Ti17Sn (No. 47), middle dopant pair
functional: DFT (LDA)
remark: doubtful: it includes the strain energy of another functional's geometry
pair interaction energy E_int (negative values indicate attraction): -0.002 eV

Ta8VN9 (No. 160), two solute atoms near each other
functional: SG4
remark: doubtful: it includes the strain energy of another functional's geometry
pair interaction energy E_int (negative values indicate attraction): 0.063 eV

PtAu5Sn6Sb6 (P1), middle pair
functional: DFT-r2SCAN
remark: doubtful: the reference from which the result counts may be unsound
pair interaction energy E_int (negative values indicate attraction): -0.115 eV

MgZn3Sn2SO7 (No. 1), long dopant–dopant distance
functional: DFT-HSE06
remark: doubtful: the reference from which the result counts may be unsound
pair interaction energy E_int (negative values indicate attraction): -0.397 eV